First-principles data

crystal  symmetry  functional  unit cell volume [Å³]  number of atoms in the cell
ZrSi₂GeO₈  P2/m  PBEsol  113.2  12